| Crystal | Symmetry | Method | States at the Fermi level [per eV per atom] |
|---|---|---|---|
| HfTi2Ni2Pd2As4 | No. 6 | r²SCAN | 0.15 |